Computed values

## Ga3AlNAs3 (Pm)
B3LYP results
volume: 20.0 Å³ per atom

## (001) Ca2Ni surface (Cmcm), film 7.9 angstroms in thickness
PBEsol results
density of states within about 0.2 eV of the Fermi level: 0.852 states/eV per atom